Calculated properties

1. Hf$_{2}$AgTe$_{4}$ [Pm, #6]: r2SCAN+rVV10 formation energy per atom -0.7 eV atom⁻¹
2. TbPtP [P-6m2]: PBEsol+SOC magnetic moment per atom 2.0 μB/atom
3. Al$_{7}$GaN$_{8}$ [Cm, #8], C-for-N substitution, site at 0.81 0 1, multiplicity 2, Wyckoff letter a: HSE06 hybrid DFT spectral width of the emission at T = 300 K (e⁻ capture, initial q = 0) 0.58 eV
4. Fm$\bar{3}$m LiI(110) with a F$\bar{4}$3m AlSb(110) overlayer, lattice match 3: r2SCAN+rVV10 work of separation (WoS) 0.634 J/m², shortest interatomic distance across the interface 2.78 Å, interfacial dipole shift 0.860 eV
5. monoclinic WCdSr$_{2}$O$_{6}$: r2SCAN meta-GGA zz component of the W electric-field-gradient tensor in its principal axis system -2.09 ×10²¹ V/m², η of the EFG at W 0.75
6. sulvanite NbCu$_{3}$S$_{4}$, at 300 kelvin: r2SCAN meta-GGA phonon frequency below which 50% of the heat is carried 41 cm⁻¹, phonon frequency below which 90% of the heat is carried 78 cm⁻¹
7. Au$_{4}$Nb [I4/m, #87]: PET-OMat-S (machine-learned potential) frequency of the lowest Γ-point optical mode (negative values denote imaginary frequencies) 69.23 cm⁻¹
8. Mo4CuPt2Ni [Amm2]: DFT-LDA calculated bandgap energy 0.0 eV
9. Fm$\bar{3}$m NaF(100)/F$\bar{4}$3m ScAuSn(100) interface: r2SCAN+rVV10 with HSE06 band edges valence band discontinuity ΔE$_{v}$ (positive if higher in NaF) -7.52 eV, conduction band discontinuity ΔE$_{c}$ (positive if higher in NaF) 1.16 eV
10. Hf2Au3 [I4/mmm], (110) surface, 4.9 Å film: r2SCAN meta-GGA mean distance to the closest neighbouring atom 2.768 Å, separation of the film's two opposite outermost atomic planes 2.760 Å, minimum distance between any two atoms 2.752 Å
11. RhNiMg$_{2}$Ge$_{2}$ [Ibam, #72]: r2SCAN meta-GGA ε$_{2}$^inter(3 eV) 8.6, ε$_{2}$^inter(5 eV) 7.9
12. Pd$_{3}$P$_{2}$S$_{8}$ [P$\bar{3}$m1, #164], As-for-S substitution, 6i site at (0.18, 0.82, 0.19): r2SCAN+rVV10 with HSE06 band edges number of unpaired electrons in the +1 charge state 0.00, number of unpaired electrons in the 0 charge state 1, number of unpaired electrons in the -1 charge state 0.00
13. La$_{8}$As$_{3}$SeS$_{4}$ [R$\bar{3}$m, #166]: r2SCAN+rVV10 bulk modulus B$_{0}$ 79 GPa
14. Zn$_{4}$MgSTe$_{4}$ [I$\bar{4}$m2, #119], uniaxial strain ∥ [110]: +1.5%: DFT (PBEsol) calculated bandgap energy 1.2 eV
15. MgGeP$_{2}$ [P$\bar{4}$m2, #115]: r2SCAN meta-GGA low-frequency dielectric constant 11
16. Hf$_{3}$C$_{2}$ [R3m, #160]: HSE06 hybrid DFT (remark: doubtful: it includes the strain energy of another functional's geometry) formation energy per atom -0.8 eV atom⁻¹